{"formula": "GeTa2O6", "sg": "Cc", "case": "O vacancy, site 4a at 0.42 0.42 0.08", "xc": "HSE06", "trap level E_t − E_v (2+/1+) [eV]": 2.29, "trap depth E_c − E_t (2+/1+) [eV]": 1.01, "trap level E_t − E_v (1+/0) [eV]": 2.33, "trap depth E_c − E_t (1+/0) [eV]": 0.97}
{"formula": "Sc₂ZrP₂", "sg": "P4/mbm, No. 127", "xc": "r2SCAN", "unscreened free-carrier plasma energy ħω_p [eV]": 2.62, "unscreened plasma energy (minimum over polarisation directions) [eV]": 2.36, "lowest-energy plasmon [eV]": 17.88, "solar absorptance of an opaque sample [%]": 52, "visible light transmission (VLT) through a 10 nm film [%]": 29, "width of the hyperbolic region [eV]": 0.00}
{"formula": "BiSc₃(BO₃)₄", "sg": "R32, No. 155", "xc": "r2SCAN", "calculated E_g [eV]": 4.32}
{"formula": "ScCu₂Zn", "sg": "P6₃/mmc, No. 194", "xc": "r2SCAN", "width of the hyperbolic region [eV]": 0.00, "mean imaginary part of the interband dielectric function from 800 to 2500 nm": 31}
{"formula": "Er₆Ni₂Ga", "sg": "Immm, No. 71", "xc": "r2SCAN", "width of the hyperbolic region [eV]": 0.00, "mean imaginary part of the interband dielectric function from 800 to 2500 nm": 39}
{"formula": "Ba₂RuIrGe₂", "sg": "P4̄m2, No. 115", "xc": "r2SCAN+rVV10", "absorptive part of the interband relative permittivity at 0.5 eV": 3.6, "absorptive part of the interband relative permittivity at 0.75 eV": 5.3, "absorptive part of the interband relative permittivity at 1 eV": 21, "absorptive part of the interband relative permittivity at 1.25 eV": 24, "absorptive part of the interband relative permittivity at 1.5 eV": 20, "absorptive part of the interband relative permittivity at 2 eV": 9.6}
{"formula": "Sr₂TiTaO₆", "sg": "P4/mmm, No. 123", "xc": "r2SCAN", "average on-site plus induced spin moment μ_s per Ti [μ_B]": 0.64}
{"formula": "Cu₂MgSnTe₄", "sg": "I4̄2m, No. 121", "xc": "HSE06 with spin–orbit coupling", "S (undoped, τ ∝ 1/DOS, 600 K) [μV/K]": -291, "S (undoped, τ ∝ 1/DOS, 900 K) [μV/K]": -141}
{"formula": "Mg₄TiN₄", "sg": "P1̄, No. 2", "xc": "r2SCAN", "E_hull [meV atom⁻¹]": 34, "cohesive energy [eV atom⁻¹]": 4.58, "mass per unit volume [g/cm3]": 3.13}
{"formula": "ilmenite-type cadmium metastannate", "xc": "Boltzmann equation in r2SCAN", "Wigner coherence term as a fraction of the total lattice thermal conductivity at 300 K (r2SCAN, Boltzmann transport) [%]": 2.85, "r2SCAN Boltzmann-transport lattice thermal conductivity anisotropy (highest/lowest direction) at 300 K": 1.46, "lattice thermal conductivity along the least conductive direction at 300 K (BTE, r2SCAN) [W m⁻¹ K⁻¹]": 6.38, "average phonon broadening relative to mode frequency at 300 K from the BTE with the r2SCAN functional [%]": 1.71, "isotropic average of the lattice thermal conductivity tensor at 300 K (Boltzmann transport, r2SCAN meta-GGA) [W m⁻¹ K⁻¹]": 8.32}
{"formula": "SnSi₂S₆", "sg": "C2/c, No. 15", "xc": "r2SCAN shifted to the HSE06 gap", "photon energy at which the direct absorption coefficient reaches 1 μm⁻¹ [eV]": 2.97, "calculated optical absorption onset relative to E_g [eV]": 0.24, "photon energy at which the direct absorption coefficient reaches 10 μm⁻¹ [eV]": 3.25, "direct contribution to the absorption coefficient at 589 nm [per μm]": 0.00, "ideal solar cell efficiency for a 0.5 μm thick absorber with direct absorption only [%]": 4.5}
{"formula": "BaCuBi₂", "sg": "Cmcm, No. 63", "xc": "r2SCAN+rVV10", "main component V_zz of the EFG tensor at Ba [×10²¹ V/m²]": 1.39, "asymmetry parameter η of the Ba EFG tensor": 0.46, "Ba NQCC (absolute value) [MHz]": 7.95, "highest Ba NQR frequency [MHz]": 4.11, "main component V_zz of the EFG tensor at Cu [×10²¹ V/m²]": 1.36, "asymmetry parameter η of the Cu EFG tensor": 0.35}
{"formula": "MnMgC2O6", "sg": "R-3", "xc": "HSE06", "wavenumber of the lowest-lying optical phonon at the Brillouin zone centre (negative if imaginary) [cm⁻¹]": 178.1}
{"formula": "CsScSiS₄", "sg": "P2₁/m, No. 11", "xc": "r2SCAN+rVV10", "E_form [eV atom⁻¹]": -1.55}
{"formula": "Cu2ZnIn2Se4S", "sg": "Cm", "xc": "r2SCAN", "frequency of the highest optical mode at Γ in the computed cell [cm⁻¹]": 317.8, "ΔE_mix vs. Cm Cu₂ZnIn₂S₅ and Cm Cu₂ZnIn₂Se₅ [meV atom⁻¹]": 0.923}
{"formula": "AgCu₂BiF₈", "sg": "I4̄, No. 82", "case": "Va(F)× center (site 1 of 2), periodic cell with 24 atoms", "xc": "r2SCAN+D3(BJ)", "net magnetic moment of the simulation cell (spin only) [μ_B]": 3, "largest on-site spin moment [μ_B]": 0.686}